Calculated properties

According to DFT (r2SCAN), Gd3Sb5O12 (I-43m) has a saturation magnetic polarisation Js of 0.25 T.
At the DFT (r2SCAN) level, MnNi2Pt (P4/mmm) shows a saturation magnetic polarisation Js of 1.26 T and a P(EF) of -16 %.
According to r2SCAN+U+rVV10, C12H16I3KMnO15 (P1) has a saturation magnetic polarisation Js of 0.10 T.
According to DFT (r2SCAN), Sc6FeAl2 (P-62m) has a saturation magnetic polarisation Js of 0.048 T and a P(EF) of 27 %.
At the DFT (r2SCAN) level, CaY2RhO6 (P21/c) shows a saturation magnetic polarisation Js of 0.093 T.
According to DFT (r2SCAN), NiMnTe (F-43m) has a saturation magnetic polarisation Js of 1.08 T and a P(EF) of 63 %.
At the DFT (r2SCAN) level, RaReF6 (R-3m) shows a saturation magnetic polarisation Js of 0.28 T.
At the DFT (r2SCAN) level, Co2FeSi (P4/mmm) shows a saturation magnetic polarisation Js of 1.55 T and a P(EF) of 25 %. In experiments on Co2FeSi (Fm-3m), the saturation magnetisation is 1.546 T (bulk).